According to r2SCAN meta-GGA, SmAgSi [P-62m] has an E$_{hull}$ of 0.0 meV per atom, a density of states at the Fermi level of 0.13 per eV per atom, a γ$_{band}$ of 0.90 mJ/(mol K²) and a volumetric mass density of 7.58 g/cm^3.